BaZnOS (Cmcm) by optB86b-vdW -> volume of the unit cell 308.5 Å³, number of atoms in the cell 16, volume per atom 19.28 Å³
rhombohedral In$_{4}$AsBi$_{3}$ (R3m) by DFT-LDA -> volume of the unit cell (hexagonal axes) 833.1 Å³, number of formula units Z 3
tetragonal MgLaIrGe$_{2}$ (I$\bar{4}$m2) by PET-MAD-S 1.6 (machine-learned potential) -> volume of the unit cell (10 atoms) 196.2 Å³
tetragonal AgAl$_{3}$ (I4/mmm) by DFT (PBEsol) -> volume of the unit cell (8 atoms) 131.5 Å³
orthorhombic ordered YSc$_{0.5}$Ga$_{0.5}$N$_{2}$ (Pmmm) by vdW-DF3-opt2 -> volume of the unit cell 102.5 Å³, number of atoms in the cell 8
tetragonal Ta$_{3}$Nb$_{4}$N$_{7}$ (I4mm) by PET-OMat-S (machine-learned potential) -> volume of the unit cell 307.3 Å³, number of atoms in the cell 28, volume per atom 10.98 Å³
tetragonal SmCoGa (P4/nmm) by DFT (PBEsol) -> volume of the unit cell (Z = 2) 114.4 Å³
trigonal TlBiSeF$_{2}$ (P3m1) by r2SCAN+rVV10 -> volume of the unit cell 113.5 Å³, number of formula units Z 1, volume per atom 22.70 Å³
Ta2Nb3N5 (R-3m) by r2SCAN meta-GGA -> volume of the unit cell (hexagonal axes) 322.0 Å³, number of atoms in the cell 30
Cd2HgZn3Te6 (P3m1) by DFT (PBEsol) -> volume of the unit cell (Z = 1) 373.3 Å³
rhombohedral In$_{2}$O$_{3}$ (R3m) by TM -> volume of the unit cell (hexagonal axes) 203.9 Å³, number of atoms in the cell 15
tetragonal PbSiGe$_{2}$ (P$\bar{4}$m2) by PET-MAD-S 1.6 (machine-learned potential) -> volume of the unit cell 105.1 Å³, number of atoms in the cell 4